{"compound": "C6H8Cl2CuN2", "space_group": "C2/m", "method": "r2SCAN+rVV10", "density ρ [g/cm3]": 2.07}
{"compound": "orthorhombic NiCuSb2", "space_group": "Pmma", "method": "DFT (r2SCAN)", "density ρ [g/cm3]": 8.32, "decomposition energy ΔE_d (compound minus competing phases) [meV per atom]": 41, "cohesive energy [eV/atom]": 3.51, "total DOS at the Fermi energy [per eV per atom]": 0.49}
{"compound": "tetragonal Y4ThN5", "space_group": "I4/mmm", "method": "DFT (r2SCAN)", "density ρ [g/cm3]": 7.15, "decomposition energy ΔE_d (compound minus competing phases) [meV per atom]": 13, "cohesive energy [eV/atom]": 6.54, "total DOS at the Fermi energy [per eV per atom]": 0.14}
{"compound": "orthorhombic Pt3HgCd2", "space_group": "Cmcm", "system": "non-spin-polarized", "method": "DFT (r2SCAN)", "density ρ [g/cm3]": 15.98, "cohesive energy [eV/atom]": 3.52, "total DOS at the Fermi energy [per eV per atom]": 0.343}
{"compound": "triclinic ZrNbMoN5", "space_group": "P-1", "system": "non-spin-polarized", "method": "DFT (r2SCAN)", "density ρ [g/cm3]": 5.47, "cohesive energy [eV/atom]": 6.14}
{"compound": "hexagonal Ti5CuAl3", "space_group": "P63/mcm", "method": "DFT (r2SCAN)", "density ρ [g/cm3]": 4.43, "decomposition energy ΔE_d (compound minus competing phases) [meV per atom]": 82, "cohesive energy [eV/atom]": 4.51, "total DOS at the Fermi energy [per eV per atom]": 0.70}
{"compound": "cubic Ni2GaO4", "space_group": "Fd-3m", "method": "DFT (r2SCAN)", "density ρ [g/cm3]": 6.07, "decomposition energy ΔE_d (compound minus competing phases) [meV per atom]": 15, "cohesive energy [eV/atom]": 4.84, "total DOS at the Fermi energy [per eV per atom]": 0.45}
{"compound": "rhombohedral InAl2TiO6", "space_group": "R32", "method": "r2SCAN+U", "density ρ [g/cm3]": 4.36, "decomposition energy ΔE_d (compound minus competing phases) [meV per atom]": 49}